Computed values

monoclinic TlMoF$_{6}$ [#12] | r2SCAN+U | ΔH$_{f}$ -2.55 eV atom⁻¹
MgNi2Si2 [I4/mmm] | phonons alone in r2SCAN, at 300 K | mean free path of conduction electrons at 300 K with the r2SCAN meta-GGA 7.5 nm
orthorhombic SrCaCl$_{3}$ [#65] | r²SCAN | density 2.49 g cm⁻³ | E$_{coh}$ 3.95 eV atom⁻¹
cubic perovskite LiSrH$_{3}$ | G0W0@r2SCAN | computed difference between the direct and fundamental G0W0 band gaps without excitonic effects 1.20 eV
tetragonal Ti$_{2}$Ta$_{2}$VC$_{5}$ [#139] | r²SCAN | cell volume per atom 10.4 Å³ per atom
tetragonal Li$_{2}$TiSiO$_{5}$ [#129] | r2SCAN+D4 | density 3.13 g cm⁻³ | E$_{hull}$ (compound itself excluded from the hull) -15 meV/atom
hexagonal YLuCo$_{6}$B$_{4}$ [#191] | PBEsol | C33 337.7 GPa | C44 146.6 GPa | highest Gamma-point phonon wavenumber of the calculated cell 668.0 cm^-1 | mixing energy relative to YCo$_{3}$B$_{2}$ and LuCo$_{3}$B$_{2}$ in the P6/mmm structure 0.882 meV/atom | ν$_{H}$ 0.256 | speed of sound (longitudinal, polycrystalline) 6.823 km s⁻¹
cubic LaMgRh$_{2}$ [#225] | a learned potential, quasi-harmonic to first order, on a structure that the potential relaxed and DFT didn't | direction-averaged linear CTE at 300 K (MLIP) 12.1 ×10⁻⁶ K⁻¹ | MLIP-predicted mean CLTE, 300 K to 1000 K 12.5 ×10⁻⁶ K⁻¹ | average Grüneisen parameter at 300 K from a machine-learning potential 1.76 | α$_{V}$ K$_{T}$ (300 K, ML potential) 3.73 MPa/K | axial thermal expansivity along a at T = 300 K using a machine-learned force field 12.1 ×10⁻⁶ K⁻¹ | b-axis CTE at 300 K (ML potential) 12.1 ×10⁻⁶ K⁻¹
tetragonal LaY [#141] | linear response in PBEsol | electron-phonon coupling constant λ 1.49
B3N2As [I-4m2], -1.6% biaxial strain in the (001) plane | PET-MAD-S 1.6 (machine-learned potential) | cell volume per atom 7.9 Å³ per atom
BeSi2As2 [I41/amd] | PET-OMat | isochore slope dP/dT at 300 K computed with a machine-learned force field 0.89 MPa/K
ScAgSn [F-43m] | SCAN | near-Fermi-level density of states (DOS, window half-width ≈ 0.2 eV) 0.106 states/eV per atom